Crystal & Symmetry & Method & Result \\
\hline
chalcopyrite MgSiN2 & I-42d & DFT-LDA & volume of the unit cell 166.4 Å³; number of formula units Z 4 \\
weberite Mn2Sb2O7 & - & r²SCAN+U & volume of the unit cell (Z = 6) 787.4 Å³; volume per atom 11.93 Å³ \\
ordered Zr0.5Ti0.5TaN2 & Pmm2 & DFT (PBEsol) & volume of the unit cell (8 atoms) 84.19 Å³ \\
PbGeSi6 & R3m & PET-MAD-S 1.6 (machine-learned potential) & volume of the unit cell (hexagonal axes) 542.7 Å³; number of atoms in the cell 24 \\
RbPbF3 (rubidium lead fluoride) & R3c & r2SCAN meta-GGA & volume of the unit cell (hexagonal axes, Z = 6) 615.9 Å³; volume per atom 20.53 Å³ \\
Hg2MgS2Se & I-4m2 & DFT (PBEsol) & volume of the unit cell (Z = 2) 306.9 Å³ \\
Pb4HgSe2Te3 & R3m & MACE-MPA-0 (machine-learned potential) & volume of the unit cell (hexagonal axes) 969.0 Å³; number of atoms in the cell 30 \\
Ta2AsP & P-6m2 & DFT (PBEsol) & volume of the unit cell 64.86 Å³; number of formula units Z 1; volume per atom 16.22 Å³ \\
LiCuS & P63/mmc & PET-OMat-S (machine-learned potential) & volume of the unit cell (Z = 2) 88.83 Å³ \\
ScCrGe2 & Cmcm & PET-OMat-S (machine-learned potential) & volume of the unit cell (Z = 4) 290.0 Å³ \\
NiSO & R3m & rev-vdW-DF2 & volume of the unit cell (hexagonal axes, 9 atoms) 119.2 Å³; volume per atom 13.24 Å³ \\
ScMoI2Br4 & Pmma & r²SCAN+rVV10 & volume of the unit cell 524.3 Å³; number of formula units Z 2; volume per atom 32.77 Å³ \\